Simulation summary

Crystal  Space group  Method  Remark  Result
LaIr₂B₂C  I4/mmm, No. 139  PET-MAD-S 1.6 (machine-learned potential)  -  cell volume (12 atoms) 157.6 Å³
Li₆Mg₆In₆Te₁₇Se  P1, No. 1  r2SCAN  -  volume of the unit cell (36 atoms) 1195 Å³
Ba5Tl3  P63/mcm  PBEsol  -  conventional cell volume 671.8 Å³; number of atoms in the cell 16; volume per atom 41.99 Å³
BaPd₂BiSb  P4/nmm, No. 129  r2SCAN  -  cell volume 254.6 Å³; number of formula units Z 2; volume per atom 25.46 Å³
RuMoN  P4/nmm, No. 129  PBEsol  -  unit cell volume (6 atoms) 69.90 Å³; volume per atom 11.65 Å³
CuNiCo₄  F-43m, No. 216  r2SCAN+rVV10  -  unit cell volume 274.1 Å³; number of atoms in the cell 24
InGaTa₂O₈  Cm, No. 8  HSE06  -  volume of the unit cell (24 atoms) 320.6 Å³
InI  Cmcm  RPBE  it relaxed far from the starting structure  volume of the unit cell (Z = 4) 469.0 Å³
BaPbCr₂O₅  P4/mmm, No. 123  r2SCAN+U  -  unit cell volume (18 atoms) 247.1 Å³
BeZnPb₂As₄  C2, No. 5  r2SCAN  -  unit cell volume (16 atoms) 399.6 Å³
VTe5  Cmcm  r2SCAN+D3(BJ)  -  unit cell volume (Z = 4) 754.3 Å³; volume per atom 31.43 Å³
WTaAl₂  P3m1, No. 156  PBE  -  unit cell volume 199.7 Å³; number of atoms in the cell 12; volume per atom 16.64 Å³
OsGe  P2₁3, No. 198  TM  -  unit cell volume (8 atoms) 115.4 Å³
Hf₂FeIr₃  Cmmm, No. 65  PBEsol  -  unit cell volume 184.4 Å³; number of formula units Z 2
Ta₂NbN₃  P-62m, No. 189  PBEsol  -  unit-cell volume (Z = 1) 67.37 Å³; volume per atom 11.23 Å³
monoclinic Li2ZrO3  C2/c  r2SCAN  -  cell volume V (24 atoms) 242.9 Å³; volume per atom 10.12 Å³
PbAu2O5  P1  r2SCAN+rVV10  -  unit cell volume 1162 Å³; number of formula units Z 10; volume per atom 14.53 Å³
cubic cesium lead tribromide  -  r2SCAN  -  volume of the conventional unit cell 208.8 Å³; number of atoms in the cell 5; volume per atom 41.77 Å³
C12H14N6Ni  P-1  r2SCAN+rVV10  -  cell volume 320.8 Å³; number of formula units Z 1; volume per atom 9.720 Å³
CdCl₂ (cadmium(II) chloride)  Fm-3m, No. 225  PET-OMAD-S+D3(BJ) (machine-learned potential)  -  conventional cell volume (12 atoms) 262.0 Å³
ordered Si₀.₁Ge₀.₉  I-4m2, No. 119  PBEsol  -  volume of the unit cell (20 atoms) 450.0 Å³
Tb₂MgGe₂  P4/mbm, No. 127  PBE  -  cell volume V 227.3 Å³; number of formula units Z 2
GaIn2  Fm-3m  PBEsol  -  cell volume V 299.8 Å³; number of formula units Z 4
B2 YZn  Pm-3m, No. 221  r2SCAN  -  volume of the conventional unit cell (2 atoms) 45.36 Å³
BiF3  Cmcm  HSE06  -  unit cell volume (16 atoms) 224.3 Å³
ordered Sr₀.₅Ca₀.₅Au₃  Pm-3, No. 200  r2SCAN  -  unit-cell volume (8 atoms) 170.3 Å³
cubic perovskite calcium tin oxide  -  r2SCAN  -  volume of the conventional unit cell 64.79 Å³; number of formula units Z 1; volume per atom 12.96 Å³
MgPtGe  Pnma  r2SCAN  -  unit cell volume 203.8 Å³; number of atoms in the cell 12
LuBiWO₆  Cc, No. 9  HSE06  -  unit-cell volume 477.0 Å³; number of formula units Z 4
CuScO₂ (copper scandium oxide)  C2/m, No. 12  r2SCAN  -  volume of the unit cell (8 atoms) 102.6 Å³
MgZn₂Se₃  Cc, No. 9  r2SCANh  -  conventional cell volume 572.6 Å³; number of formula units Z 4
Sn₂GeSi₅  Amm2, No. 38  PET-MAD-S 1.6 (machine-learned potential)  -  cell volume V 382.2 Å³; number of formula units Z 2; volume per atom 23.89 Å³